{"compound": "BaSrAl7Ga", "space_group": "Cm", "method": "MACE-MPA-0 (machine-learned potential)", "cell volume V [Å³]": 454.3, "number of atoms in the cell": 20, "volume per atom [Å³]": 22.71}
{"compound": "CaCdSn", "space_group": "P-62m", "method": "DFT (PBE)", "cell volume V (Z = 3) [Å³]": 244.2, "volume per atom [Å³]": 27.13}
{"compound": "wurtzite HgSe", "space_group": "P63mc", "method": "r2SCAN+D4", "cell volume V [Å³]": 116.9, "number of atoms in the cell": 4}
{"compound": "AlOs2O6", "space_group": "P21/m, monoclinic", "method": "DFT (r2SCAN)", "cell volume V [Å³]": 177.7, "number of atoms in the cell": 18}
{"compound": "NiPdAl2Pb2", "space_group": "P-4m2, tetragonal", "method": "PET-OMat-S (machine-learned potential)", "cell volume V (Z = 1) [Å³]": 121.9}
{"compound": "TaMoTe4", "space_group": "Pm, monoclinic", "method": "vdW-DF-cx", "cell volume V (6 atoms) [Å³]": 152.8}
{"compound": "Li2PtF6", "space_group": "P42/mnm, tetragonal", "method": "PET-OMAD-S (machine-learned potential)", "cell volume V [Å³]": 197.6, "number of formula units Z": 2, "volume per atom [Å³]": 10.98}
{"compound": "La2ScAlO6", "space_group": "I4/m, tetragonal", "method": "SevenNet-0 (machine-learned potential)", "cell volume V (20 atoms) [Å³]": 245.0}
{"compound": "CrMnSe2", "space_group": "P4/mmm, tetragonal", "method": "SevenNet-l3i5 (machine-learned potential)", "cell volume V [Å³]": 76.26, "number of formula units Z": 1}
{"compound": "Mg3CrH8", "space_group": "P212121, orthorhombic", "method": "DFT (r2SCAN)", "cell volume V (Z = 4) [Å³]": 385.4, "volume per atom [Å³]": 8.030}
{"compound": "Ga8Sb3As5", "space_group": "I-4m2, tetragonal", "method": "PET-MAD-S 1.6+D3(BJ) (machine-learned potential)", "cell volume V [Å³]": 788.3, "number of formula units Z": 2}
{"compound": "ScRuSn2", "space_group": "Cmce", "method": "DFT (r2SCAN)", "cell volume V (Z = 8) [Å³]": 649.0}
{"compound": "Cu3Ti2Os2O12", "space_group": "Pn-3, cubic", "method": "r2SCAN+U", "cell volume V (Z = 2) [Å³]": 400.1}
{"compound": "La4Nd2O9", "space_group": "P-3m1, trigonal", "method": "DFT (r2SCAN)", "cell volume V [Å³]": 241.6, "number of atoms in the cell": 15, "volume per atom [Å³]": 16.11}
{"compound": "Pt2LiB", "space_group": "P-3m1, trigonal", "method": "DFT (PBEsol)", "cell volume V (Z = 1) [Å³]": 53.24}
{"compound": "WMoSe2Te2", "space_group": "C2/m, monoclinic", "method": "rev-vdW-DF2", "cell volume V (24 atoms) [Å³]": 550.1}
{"compound": "CuAs3O8", "space_group": "C2/m", "method": "DFT (PBEsol)", "cell volume V [Å³]": 303.8, "number of atoms in the cell": 24, "volume per atom [Å³]": 12.66}
{"compound": "ZnIn2Se4", "space_group": "I-4", "method": "r2SCANh", "cell volume V [Å³]": 383.0, "number of formula units Z": 2}
{"compound": "GeSiO4", "space_group": "P-421m", "method": "DFT (LDA)", "cell volume V [Å³]": 101.8, "number of atoms in the cell": 12, "volume per atom [Å³]": 8.484}
{"compound": "beta-Cu2HgI4", "method": "GFN1-xTB (tight binding)", "cell volume V (14 atoms) [Å³]": 468.7, "volume per atom [Å³]": 33.48}
{"compound": "TaWMo2P4", "space_group": "Pmm2, orthorhombic", "method": "DFT (PBE)", "cell volume V [Å³]": 119.3, "number of formula units Z": 1}
{"compound": "Na2ZnSiO4", "space_group": "Pc, monoclinic", "method": "hybrid DFT (HSE06)", "cell volume V (16 atoms) [Å³]": 201.8, "volume per atom [Å³]": 12.61}
{"compound": "BaAg2GeSi", "space_group": "I4mm, tetragonal", "method": "vdW-DF2", "cell volume V [Å³]": 257.3, "number of atoms in the cell": 10}
{"compound": "ZrRuSi", "space_group": "Imm2, orthorhombic", "method": "MACE-MPA-0 (machine-learned potential)", "cell volume V [Å³]": 198.6, "number of atoms in the cell": 12}
{"compound": "AlB2-type NbB2", "space_group": "P6/mmm", "method": "DFT (PBE)", "cell volume V [Å³]": 27.81, "number of formula units Z": 1}
{"compound": "YPtAu", "space_group": "Cmcm", "method": "DFT (r2SCAN)", "cell volume V [Å³]": 248.8, "number of atoms in the cell": 12, "volume per atom [Å³]": 20.73}
{"compound": "Ti", "space_group": "Fm-3m", "method": "GFN1-xTB (tight binding)", "cell volume V [Å³]": 73.47, "number of atoms in the cell": 4}
{"compound": "SrSn3O4", "space_group": "Cm", "method": "vdW-DF-cx", "cell volume V [Å³]": 278.5, "number of formula units Z": 2}
{"compound": "Y2ZnNiB2N2", "space_group": "P-4m2", "method": "MACE-MPA-0 (machine-learned potential)", "cell volume V (8 atoms) [Å³]": 95.94}
{"compound": "Pb2Bi", "space_group": "P6/mmm, hexagonal", "method": "SevenNet-0 (machine-learned potential)", "cell volume V [Å³]": 96.00, "number of atoms in the cell": 3}
{"compound": "Na4Lu4Se5S3", "space_group": "Cm, monoclinic", "method": "DFT (PBEsol)", "cell volume V [Å³]": 734.6, "number of formula units Z": 2}
{"compound": "Mg2TaRh5B2", "space_group": "P4/mbm, tetragonal", "method": "DFT (r2SCAN)", "cell volume V [Å³]": 266.0, "number of formula units Z": 2}